{"compound": "CuBSeS", "space_group": "Cc, monoclinic", "system": "terbium on the copper site, in the growth that favours it most", "method": "r2SCAN with HSE06 band edges", "remark": "further charges may be stable", "energy of formation for net charge +2 with the electron chemical potential at the VBM [eV]": 2.61, "energy of formation for net charge +1 with the electron chemical potential at the VBM [eV]": 4.07, "energy of formation for net charge 0 with the electron chemical potential at the VBM [eV]": 5.60}
{"compound": "Ga4Pt5Mn", "space_group": "#123", "method": "BEEF-vdW", "atomic volume [Å3/atom]": 15.5}